Q: What does HSE06 give for the (20-1) surface of Ag2Ga2TeSe3 (space group C2) (ending in Ag over Se, from the bulk band edges)?
A: The surface electron affinity is 4.29 eV.

Q: What does HSE06 give for the (201) surface plane of zincospiroffite (Zn2Te3O8) (Te termination above O, O, 2 O and Zn, from the bulk band edges)?
A: The surface electron affinity is 2.16 eV.

Task: estimate the LDA result for the (110) surface plane of monoclinic SrV3O8 (space group C2/m) (4.7 Å thick film).
Answer: surface electron affinity 5.66 eV

Task: estimate the HSE06 result for the (100) surface plane of tetragonal ordered Mg0.4Zn0.6Te (space group I-4m2) (4.4 Å thick film).
Answer: surface electron affinity 2.88 eV

Task: estimate the HSE06 result for the (010) surface of RbNa5As2 (space group Immm) (4.5 Å film).
Answer: surface electron affinity 2.04 eV

Task: estimate the r2SCAN+U result for the (001) surface plane of angelellite (Fe4O3(AsO4)2) (space group P-1) (O termination above FeO, from the bulk band edges).
Answer: surface electron affinity 4.53 eV

Task: estimate the r2SCAN+rVV10 result for the (011) surface plane of orthorhombic SrS3 (space group Aea2) (Sr termination above 2 S, from the bulk band edges).
Answer: surface electron affinity 2.97 eV

Task: estimate the r²SCAN result for the (100) surface plane of tetragonal CrTa2O6 (space group P42/mnm) (3 O termination above CrTa2, from the bulk band edges).
Answer: surface electron affinity 4.72 eV

Q: What does r²SCAN give for the (100) surface of LaTmO3 (space group Pnma) (ending in 2 O over LaO, from the bulk band edges) (remark: 4f levels left out)?
A: The surface electron affinity is 0.87 eV.

Task: estimate the r2SCAN+rVV10 result for the (100) surface plane of orthorhombic NaGaBr4 (space group Pnma) (2 Br termination above Na, from the bulk band edges).
Answer: surface electron affinity 3.17 eV

Task: estimate the HISS+SOC result for a sheet of monoclinic Sb2Te5 (space group C2/m) (2L).
Answer: surface electron affinity 4.35 eV

Task: estimate the r2SCAN+U result for the (0001) surface plane of trigonal LaMnSbO6 (space group P312) (half a plane of La termination above 3 O, from the bulk band edges).
Answer: surface electron affinity 1.78 eV